Task: estimate the r2SCAN+rVV10 result for K2ZnTe2 in Ibam (remark: without LO-TO splitting).
Answer: top optical phonon 190 cm⁻¹

Task: estimate the MACE-MPA-0 (machine-learned potential) result for PbHg3Te4 in P-43m (remark: without LO-TO splitting).
Answer: top optical phonon 101 cm⁻¹

Task: estimate the r2SCAN+U result for wolframite-type iron(III) vanadate (remark: without LO-TO splitting).
Answer: top optical phonon 815 cm⁻¹

Task: estimate the HSEsol result for CsHgScTeSe2 in Cmcm (remark: without LO-TO splitting).
Answer: top optical phonon 246 cm⁻¹

Q: What does PBEsol give for Fr5HBr4 in I4/m (remark: without LO-TO splitting)?
A: The top optical phonon is 411 cm⁻¹.

Q: What does r2SCAN+rVV10 give for Rb6AlSb3 in P2_1/m (remark: without LO-TO splitting)?
A: The top optical phonon is 331 cm⁻¹.

Task: estimate the r²SCAN result for V4Al23 in P6_3/mmc (remark: without LO-TO splitting).
Answer: top optical phonon 427 cm⁻¹

Q: What does r²SCAN give for Sr4HfTi3O12 in Cmmm (remark: has imaginary modes; without LO-TO splitting)?
A: The top optical phonon is 845 cm⁻¹.

Task: estimate the r²SCAN result for Ba4AsSe2Br in P2/m (on the lattice of Ba4AsSe2Cl) (remark: without LO-TO splitting).
Answer: top optical phonon 145 cm⁻¹

Task: estimate the HSE06 result for ZrAu2Ga in Fm-3m (remark: without LO-TO splitting).
Answer: top optical phonon 148 cm⁻¹

Task: estimate the r2SCAN+rVV10 result for RbGdS2 in R-3m (remark: without LO-TO splitting).
Answer: top optical phonon 270 cm⁻¹

Q: What does r²SCAN give for Cu3NiAl8 in Pm-3m (on the lattice of NiPt3Al8) (remark: without LO-TO splitting)?
A: The top optical phonon is 295 cm⁻¹.